According to r2SCAN meta-GGA, the (11-23) surface plane of Ti₉O₂N₄ (space group P-3c1, no. 165) (top layer half a plane of O₂N₄, then 9 Ti) has a surface relaxation Δz of the outer O atoms (relative to the slab center, outward positive) of -0.17 angstrom. According to Boltzmann equation in the hybrid HSE06, Cu₂HgSiTe₂Se₂ (space group Fmm2, no. 42) (temperature: 300) has a direction-averaged lattice thermal conductivity κ_lat at 300 K from the HSE06 phonon BTE of 0.98 W/(m·K), a smallest principal value of the HSE06 BTE lattice thermal conductivity tensor at 300 K of 0.83 W/(m·K), a ratio of maximum to minimum directional lattice thermal conductivity at 300 K from the Boltzmann transport equation with HSE06 of 1.32, an average phonon linewidth as a percentage of frequency at 300 K from a BTE calculation at the HSE06 level of 4.70 % and a HSE06 BTE fraction of phonon thermal conductivity arising from intermode tunneling at 300 K of 11.00 %. According to r2SCAN meta-GGA, Ti₃Rh (space group Pm-3n, no. 223) has a volume-specific absorption cross-section σ_abs/V of a small sphere in H₂O (400–700 nm) of 16 μm²/μm³ and a volume-specific absorption cross-section σ_abs/V of a small sphere in H₂O (700–1350 nm) of 3.4 μm²/μm³. According to GGA-PBEsol, Mn₂Fe₃ (space group C2/m, no. 12) has a net magnetic moment μ of 1.52 μB per atom. According to r2SCAN meta-GGA, the ScPt/InP(001) interface has an interfacial energy σ of 0.28 J/m2. At the HSE06 hybrid DFT level, C6H10Cl2CuN14 (space group P21/c) shows a calculated band gap of 3.05 eV. At the r2SCAN meta-GGA level, CaSc₂FeSe₆ (space group R-3, no. 148) shows an atomic volume of 24.7 Å³/atom. At the r2SCAN meta-GGA level, Ba₂IrZnO₆ (space group Fm-3m, no. 225) (-2% biaxial strain parallel to (001)) (remark: not the ground state) shows a maximum site-projected spin moment of 1.302 μB, a strain energy per atom of 6.673 meV atom⁻¹ and an average in-plane stress (tensile positive) of -4.258 GPa. According to GGA-PBEsol, the (100) surface plane of SnGe₄ (space group I4₁/a, no. 88) (slab thickness 9.2 Å, H-passivated) has a valence band maximum below the vacuum level of 4.75 eV. According to r2SCAN meta-GGA, KCdP (space group P4/nmm, no. 129) has an atomic volume of 25.7 Å³/atom. At the GGA-PBEsol level, Bi substituting for Ge in La3Al4Ge2 (space group C2/m) (1 in 6) shows a substitution energy of 0.84 eV. According to WC, BaSrO₂ (space group P-6m2, no. 187) (ε_[11-20] = +1%, uniaxial) has a calculated band gap of 2.64 eV.